Formula & Symmetry & Functional & Unit cell volume [Å³] & Number of formula units Z \\
\hline
FeTeI & I212121 & r2SCAN+rVV10 & 401.6 & 4 \\